## Ce5Y3N8 (R-3m)
r2SCAN results
E above hull: 18 meV per atom
cohesive energy: 6.19 eV/atom
Fermi-level density of states: 0.74 per eV per atom
bare Sommerfeld coefficient: 28.0 mJ/(mol K²)
mass density: 7.11 g/cm3

## MgIn3Sn3 (R-3)
r2SCAN results
E above hull: 120 meV per atom
cohesive energy: 2.61 eV/atom
Fermi-level density of states: 0.48 per eV per atom
bare Sommerfeld coefficient: 7.91 mJ/(mol K²)
mass density: 6.65 g/cm3
energy of formation including the spin-orbit interaction: 0.067 eV/atom